DFT results

Within r2SCAN, In3CrO6 (space group Ia-3) is found to have a magnetic moment per formula unit of 0.00 μB.
the platinum iron phosphide PtFeP$_2$ (space group #11) was studied in r2SCAN, where its magnetic moment per formula unit equals 0.46 μB.
Within HSE06, the sodium calcium silver antimonide NaCa$_2$AgSb$_2$ (space group #11) is found to have a magnetic moment of 0.00 μB per formula unit.
Within r2SCAN, Cs$_2$TeI$_6$ (space group #225) is found to have a total magnetic moment of 0.00 μB per formula unit.
Within r²SCAN+U, the titanium oxide Ti$_5$O$_8$ (space group #146) (remark: the magnetic order is undecided) is found to have a magnetic moment of 0.00 μB/formula unit.
Within r²SCAN+rVV10, Sb$_3$TeSe$_3$ (space group #217) is found to have a net magnetic moment per formula unit of 0.00 μB.
Within r2SCAN, Fe7RhN (space group I-4m2) is found to have a magnetic moment per formula unit of 20.62 μB.
YGeCl$_5$ (space group #11) was studied in r²SCAN+D4, where its magnetic moment equals 0.00 μB/formula unit.
Within r²SCAN+rVV10, the cadmium zinc sulfide Cd$_3$ZnS$_4$ (space group #121) is found to have a net moment of 0.00 μB/formula unit.
Within r2SCAN, intermetallic LaNi$_2$Al$_5$ (space group #71) is found to have a net moment of 0.00 μB/formula unit.
intermetallic Fe$_4$Ir (space group #87) was studied in r2SCAN, where its net magnetic moment per formula unit equals 12.02 μB.
Within r2SCAN, the copper aluminum silicide Cu$_{12}$Al$_3$Si (space group #123) is found to have a total magnetic moment of 0.00 μB per formula unit.